Computed values

r2SCAN predicts that Sr2InOsO6 (P21/c) has a density of 7.28 g/cm³, an energy above competing phases of -36 meV/atom and a cohesive energy of 5.33 eV/atom.
PBEsol+DMFT at 600 K with J = 1 eV, paramagnetic gives CrBa2S4 (Pnma) (j: 1.0, double counting: following, bands: pbesol, kelvin: 600) a paramagnet's gap by DMFT of 0.3 eV, a paramagnet's largest lasting local moment along one axis by DMFT of 2.33 μB and a largest instantaneous local moment along one axis by DMFT of 2.76 μB.
r2SCAN with hybrid band edges gives amorphous Y0.7Hf0.3O1.41N0.16 on 4H-SiC (remark: a learned potential made the glass; this method failed a lab check: barrier for electrons) an electron barrier of 0.064 eV.
r2SCAN+rVV10 with HSE06 band edges predicts that R-3m KLaO2(0001) on Fm-3m HfO2(111) has a valence offset (film less substrate) of 4.36 eV and a conduction offset (film less substrate) of 4.05 eV.